DFT results

FeIrZn6 (space group #25) was studied in GGA-PBEsol (remark: not the ground state), where its total spin moment equals 1.84 μB/formula unit.
Within LDA, Li2MnS4Sn (space group #121) (remark: another spin order may be lower) is found to have a total spin moment of 5.00 μB/formula unit.
B8FeMg3 (space group #65) was studied in r²SCAN (remark: another spin order may be lower), where its total spin moment equals 2.97 μB/formula unit.
CaCu2Mg4 (space group #136) was studied in r²SCAN, where its total spin moment equals 0.00 μB/formula unit.
AlC3Sc3 (space group #62) was studied in r²SCAN, where its total spin moment equals 0.00 μB/formula unit.
Within GGA-PBE, BIr3Tm (space group #221) (remark: 4f moments left out) is found to have a total spin moment of 0.00 μB/formula unit.
AgAl4Co4Ru (space group #10) was studied in HSE (remark: another spin order may be lower), where its total spin moment equals 8.10 μB/formula unit.
Within r2SCAN+rVV10, BrI3Nb (space group #12) is found to have a total spin moment of 0.00 μB/formula unit.
Within HSE, beta-BiO4Ta is found to have a total spin moment of 0.00 μB/formula unit.
Within r²SCAN, Ti8C4N3 (space group C2/m) is found to have a total spin moment of 0.00 μB/formula unit.
Within r²SCAN, Ga3O10Sc3Zn (space group #10) is found to have a total spin moment of 0.00 μB/formula unit.
Within HSE, Ni2Pd2Pt3 (space group #107) (remark: another spin order may be lower) is found to have a total spin moment of 3.79 μB/formula unit.